crystal, space group, method, conventional cell volume (22 atoms) [Å³]
Cs4Sb2O5, "Cm, No. 8", hybrid DFT (HSE06), 615.9